Simulation summary

Crystal, Space group, Theory, Result
GaCrNbO6, No. 102, r2SCAN with spin–orbit coupling, "orbital moments (spins along c, Cr) -0.031 μB"
NaCl-type gadolinium phosphide, -, DFT-r2SCAN, states at the Fermi level per eV per atom of its element (Gd 5d) 0.064; states at the Fermi level per eV per atom of its element (Gd 4f) 0.010; states at the Fermi level per eV per atom of its element (P 3p) 0.073